Calculated properties

MnPtSb<sub>6</sub> in C2/m, monoclinic by r²SCAN+rVV10 -> sizes of spin moments (with spin-orbit coupling, Mn) 3.18 μB
Li<sub>7</sub>Au<sub>2</sub> in P-31m, trigonal by HSE06 hybrid DFT -> density of states within about 0.2 eV of the Fermi level 0.287 states/eV per atom
C<sub>6</sub>H<sub>8</sub>CdCl<sub>2</sub>N<sub>2</sub> in P2<sub>1</sub>/m, monoclinic, neutral missing Cl atom, Wyckoff position 2e at (0.11, 0.25, 0.85), Cl-rich limit by r²SCAN+rVV10 -> unrelaxed formation energy 4.15 eV, change of net moment 1 μB
Sn<sub>2</sub>H<sub>4</sub>O<sub>2</sub>SSe in Pc, monoclinic by HSE06+BSE -> binding energy of the lowest direct exciton 0.572 eV, refractive index at 589 nm with excitons 2.417
Pt<sub>4</sub>In<sub>7</sub>Sn in P-43m, cubic by r2SCAN meta-GGA -> bulk modulus 107 GPa
Mn<sub>2</sub>AsO<sub>6</sub> in P321, trigonal by r²SCAN+U -> magnetisation 0.94 T, spin polarisation at Fermi level 100 %
LaNbO<sub>4</sub> in P2/c, monoclinic, at 600 kelvin by r2SCAN meta-GGA -> cubic forces at classical thermal displacements percent of harmonic 20, four phonon percent of heat carrying phonons scattering 10, tunnelling percent of conductivity 19
CoPt<sub>3</sub>O<sub>6</sub> in Cmmm, orthorhombic by r²SCAN+U and PBEsol+U -> strongest infrared line 635 cm-1, strongest infrared line's intensity 1586 km/mol, total infrared intensity 3736 km/mol, highest polar longitudinal frequency 734 cm-1
CrCoIr<sub>2</sub> in Pmmn, orthorhombic by r2SCAN meta-GGA -> shear modulus 130 GPa, Young's modulus 330 GPa, Poisson ratio 0.27, density 15.8 g/cm³, hydrostatic bulk modulus 235 GPa, universal anisotropy index 0.35
BaTeF6 in Fdd2 by r2SCAN meta-GGA -> rms displacement at 298 K (Ba, a) 0.103 Å, rms displacement at 298 K (Ba, b) 0.108 Å, rms displacement at 298 K (Ba, c) 0.112 Å, rms displacement at 298 K (Te, a) 0.131 Å, rms displacement at 298 K (Te, b) 0.107 Å, rms displacement at 298 K (Te, c) 0.106 Å
C<sub>4</sub>H<sub>3</sub>O<sub>2</sub>N<sub>2</sub>I in P2<sub>1</sub>, monoclinic by r²SCAN + spin-orbit coupling -> valence spin splitting 81 meV, valence spin splitting coefficient α 0.36 eV Å, conduction spin splitting 20 meV
BaMg<sub>2</sub>O<sub>3</sub> in Immm, orthorhombic by r2SCAN meta-GGA -> percent change of axes for 1 percent of volume (a) 0.34, percent change of axes for 1 percent of volume (b) 0.27, percent change of axes for 1 percent of volume (c) 0.38
stannite Cu<sub>2</sub>CdSiTe<sub>4</sub> in I-42m, tetragonal, Cu diffusing interstitially, ion charge: 1, path: the easiest that leads in all three directions by r²SCAN+rVV10 on a learned potential's paths -> migration barrier in all three directions 0.36 eV
AgCdCl<sub>6</sub> in P-1, triclinic by r²SCAN+rVV10 shifted to the HSE06 gap -> calculated onset above band gap 0.03 eV, onset of direct absorption at 10 per μm 1.60 eV, direct absorption at 589 nm 14 per μm, efficiency of an ideal solar cell 0.5 μm thick by direct absorption 28.9 %
RbAgCu<sub>2</sub>Cl<sub>4</sub> in I222, orthorhombic by r²SCAN+rVV10 shifted to the HSE06 gap -> refractive index at 589 nm (along a) 1.88, refractive index at 589 nm (along b) 1.84, refractive index at 589 nm (along c) 1.85
Ca<sub>2</sub>Ru<sub>2</sub>O<sub>7</sub> in Ima2, orthorhombic, at 300 kelvin by r2SCAN meta-GGA -> lattice thermal conductivity 2.1 W/(m K), isotopically pure lattice thermal conductivity 2.1 W/(m K), lattice thermal conductivity in 100 nm grains 1.8 W/(m K), lattice thermal diffusivity 0.80 mm²/s, isochoric heat capacity 2.66 MJ/(m³ K), heat capacity weighted anharmonic linewidth percent of frequency 5.4
RhIrPd in P-3m1, trigonal by r2SCAN meta-GGA -> interband ε2 (0.5 eV) 207, interband ε2 (0.75 eV) 152, interband ε2 (1 eV) 72, interband ε2 (1.25 eV) 45, interband ε2 (1.5 eV) 38, interband ε2 (2 eV) 27
Ba<sub>2</sub>Pd<sub>6</sub>AgSb in C2/m, monoclinic by r2SCAN meta-GGA -> permittivity at 633 nm (ε1) 1.4, permittivity at 633 nm (ε2) 19
NbW3CN3 in P-6m2 by PET-OMAD-S (machine-learned potential) -> elastic constant C44 178.3 GPa, Poisson's ratio (Hill average) 0.281, longitudinal speed of sound in a polycrystal 6.504 km/s, transverse speed of sound in a polycrystal 3.590 km/s, elastic Debye temperature 547.9 K
FeCu<sub>2</sub>Al<sub>3</sub> in P4/mmm, tetragonal by r2SCAN meta-GGA -> states at the Fermi level 0.17 per eV per atom
Ge(111) deposited on K<sub>2</sub>SnCl<sub>6</sub>(111) by r²SCAN+rVV10 -> work of separation 0.648 J/m², shortest distance across 2.21 Å, interface dipole -1.32 eV
CaI2 in P-3m1 by r²SCAN0 -> energy of formation -1.96 eV/atom; vs observed: formation enthalpy = -533.5 kJ/mol (single crystal, 298 K)
BaZnAgSnGe in Imm2 by HSE06 hybrid DFT -> lowest optical phonon at the zone centre (negative if imaginary) 35.24 cm⁻¹
cubic CsPbBr<sub>3</sub>(100) deposited on Ge(100) by r²SCAN+rVV10 -> work of separation 0.560 J/m², shortest distance across 2.56 Å, interface dipole -0.352 eV